DFT results

crystal	space group	method	remark	result
KCrH₃	Pm3̄m, No. 221	DFT (PBE)	-	conventional cell volume (5 atoms) 59.33 Å³; volume per atom 11.87 Å³
NbIr₂Al₅	I4/mmm, No. 139	DFT (PBEsol)	-	conventional cell volume (16 atoms) 236.9 Å³; volume per atom 14.80 Å³
Pb₄CdSe₅	I4/mmm, No. 139	PET-OMat-S (machine-learned potential)	-	conventional cell volume 578.3 Å³; number of formula units Z 2
LuNbO₄	C2/m, No. 12	SevenNet-l3i5 (machine-learned potential)	-	conventional cell volume 363.6 Å³; number of formula units Z 4
ErGaF6	Fm-3m	r2SCAN+rVV10	-	conventional cell volume 518.1 Å³; number of formula units Z 4
HfZrN	Pm, No. 6	DFT (r2SCAN)	-	conventional cell volume (Z = 4) 188.4 Å³
Pd₄Au	Fmmm, No. 69	DFT (r2SCAN)	-	conventional cell volume (20 atoms) 308.7 Å³
CsGaF₄	I4̄m2, No. 119	DFT (PBE)	-	conventional cell volume (12 atoms) 262.2 Å³; volume per atom 21.85 Å³
PtNi₃Al₄	Im3̄m, No. 229	MACE-MPA-0 (machine-learned potential)	-	conventional cell volume (Z = 2) 204.8 Å³; volume per atom 12.80 Å³
ScCu2Si2	I4/mmm	DFT (r2SCAN)	-	conventional cell volume 144.9 Å³; number of atoms in the cell 10
YRh2GeP	I4mm	DFT (r2SCAN)	-	conventional cell volume 163.7 Å³; number of atoms in the cell 10
Zn₃BeTe₄	P4̄3m, No. 215	DFT (r2SCAN)	-	conventional cell volume 216.1 Å³; number of formula units Z 1
Co₂NiSi₆	I4/mmm, No. 139	PET-OMat-S (machine-learned potential)	-	conventional cell volume (Z = 2) 231.8 Å³
Sc₂CF₂	P3̄m1, No. 164	r2SCAN+rVV10	-	conventional cell volume 60.75 Å³; number of formula units Z 1; volume per atom 12.15 Å³
Ba₄GaGe₇	P6̄m2, No. 187	hybrid DFT (HSE06)	-	conventional cell volume 335.7 Å³; number of atoms in the cell 12
Ti₂WRe	Fm3̄m, No. 225	DFT (PBEsol)	-	conventional cell volume 240.6 Å³; number of atoms in the cell 16
MgMnZn	P4/nmm, No. 129	hybrid DFT (HSE06)	-	conventional cell volume (6 atoms) 89.58 Å³
MoRu	P3̄m1, No. 164	HSEsol	-	conventional cell volume (8 atoms) 113.5 Å³; volume per atom 14.19 Å³
YMgCo₄	F4̄3m, No. 216	DFT (PBE)	-	conventional cell volume 346.6 Å³; number of atoms in the cell 24
TiAs	F-43m	DFT-LDA	-	conventional cell volume 179.4 Å³; number of formula units Z 4
BaCaAg2P2	P-3m1	DFT (PBEsol)	-	conventional cell volume 134.8 Å³; number of formula units Z 1; volume per atom 22.47 Å³
CdHgS2	R3m	DFT (r2SCAN)	-	conventional cell volume (hexagonal axes, 24 atoms) 617.0 Å³; volume per atom 25.71 Å³
FeO	R3̄m, No. 166	r2SCANh	-	conventional cell volume (hexagonal axes, Z = 3) 59.40 Å³; volume per atom 9.900 Å³
Ta2Cu3Ga	P2/m	DFT (r2SCAN)	-	conventional cell volume (Z = 1) 86.24 Å³
C₃H₉ClSi	P2₁/m, No. 11	SCAN+rVV10	-	conventional cell volume 292.1 Å³; number of formula units Z 2
CaLaCrMoO₆	Pc, No. 7	DFT (r2SCAN)	-	conventional cell volume 237.4 Å³; number of atoms in the cell 20; volume per atom 11.87 Å³
Rb₂AgBiBr₆	Fm3̄m, No. 225	DFT (r2SCAN)	-	conventional cell volume 1435 Å³; number of atoms in the cell 40
WV3O8	Pmmm	MACE-MPA-0 (machine-learned potential)	doubtful: it relaxed to a cell whose proportions differ from the given one's by over 8%	conventional cell volume 131.7 Å³; number of atoms in the cell 12
Mg₂Ge₂PBi₂As	C2, No. 5	MACE-MPA-0+D3(BJ) (machine-learned potential)	doubtful: it relaxed to a cell whose proportions differ from the given one's by over 8%	conventional cell volume 434.8 Å³; number of formula units Z 2
FeRu2Al	R-3m	PET-OMat-S (machine-learned potential)	-	conventional cell volume (hexagonal axes) 159.4 Å³; number of formula units Z 3; volume per atom 13.28 Å³
NbVC	P3m1, No. 156	DFT (PBE)	-	conventional cell volume 37.84 Å³; number of formula units Z 1
TaW₂Mo₅	I4/mmm, No. 139	mBEEF	-	conventional cell volume 249.5 Å³; number of atoms in the cell 16